| Compound | Space group | Case | Theory | Remark | Result |
|---|---|---|---|---|---|
| CaLa2PtO6 | P21/c | electrons | r2SCAN+SOC | - | maximum power factor per unit relaxation time (PF/τ) at 300 K 20 ×10¹⁰ W/(m K² s); maximum power factor per unit relaxation time (PF/τ) at 600 K 32 ×10¹⁰ W/(m K² s); maximum power factor per unit relaxation time (PF/τ) at 900 K 33 ×10¹⁰ W/(m K² s) |
| monoclinic BiLuO3 | C2/c, #15 | n-type conduction | r2SCAN+SOC | - | maximum power factor per unit relaxation time (PF/τ) at 300 K 5.4 ×10¹⁰ W/(m K² s); maximum power factor per unit relaxation time (PF/τ) at 600 K 15 ×10¹⁰ W/(m K² s); maximum power factor per unit relaxation time (PF/τ) at 900 K 24 ×10¹⁰ W/(m K² s) |
| BaCaMgAs2 | Cmc21 | electrons | HSE06+SOC | - | peak relaxation-time-normalized power factor at 300 K with S at least 100 μV K⁻¹ in absolute value 3.6 ×10¹⁰ W/(m K² s); peak relaxation-time-normalized power factor at 600 K with S at least 100 μV K⁻¹ in absolute value 11 ×10¹⁰ W/(m K² s); peak relaxation-time-normalized power factor at 900 K with S at least 100 μV K⁻¹ in absolute value 27 ×10¹⁰ W/(m K² s) |
| SrCuAs | P63/mmc | electrons | HSE06+SOC | - | maximum power factor per unit relaxation time (PF/τ) at 300 K 18 ×10¹⁰ W/(m K² s); maximum power factor per unit relaxation time (PF/τ) at 600 K 43 ×10¹⁰ W/(m K² s); maximum power factor per unit relaxation time (PF/τ) at 900 K 80 ×10¹⁰ W/(m K² s) |
| cubic cuprous hexafluoroantimonate | Fm-3m, #225 | hole carriers | r2SCAN+SOC | The undoped crystal's own electrons and holes change the coefficient by 10 μV/K or more up to 10²¹ per cm³ at 300 K, up to 10²¹ at 600 K and up to 10²¹ at 900 K, and the second set's often at heavier doping and lower temperature too. Those values, of which some even have their sign reversed, hang on the overlap, and on giving electrons and holes the same relaxation time. r2SCAN can close a real gap. HSE06 gives these bands a gap of 0.42 eV | maximum power factor per unit relaxation time (PF/τ) at 300 K 6.7 ×10¹⁰ W/(m K² s); maximum power factor per unit relaxation time (PF/τ) at 600 K 1.2 ×10¹⁰ W/(m K² s) |
| Ba3Hf2Se7 | I4/mmm | holes | HSE06+SOC | - | maximum power factor per unit relaxation time (PF/τ) at 300 K 10 ×10¹⁰ W/(m K² s); maximum power factor per unit relaxation time (PF/τ) at 600 K 27 ×10¹⁰ W/(m K² s); maximum power factor per unit relaxation time (PF/τ) at 900 K 41 ×10¹⁰ W/(m K² s) |
| triclinic AlGaMgTe3Se | P1, #1 | n-type conduction | r2SCAN+SOC | - | peak relaxation-time-normalized power factor at 300 K with S at least 100 μV K⁻¹ in absolute value 2.8 ×10¹⁰ W/(m K² s); peak relaxation-time-normalized power factor at 600 K with S at least 100 μV K⁻¹ in absolute value 13 ×10¹⁰ W/(m K² s) |
| cubic AlEr3C | Pm-3m, #221 | hole carriers | hybrid DFT (HSE06) | - | maximum power factor per unit relaxation time (PF/τ) at 300 K 4.8 ×10¹⁰ W/(m K² s); maximum power factor per unit relaxation time (PF/τ) at 600 K 16 ×10¹⁰ W/(m K² s); maximum power factor per unit relaxation time (PF/τ) at 900 K 24 ×10¹⁰ W/(m K² s) |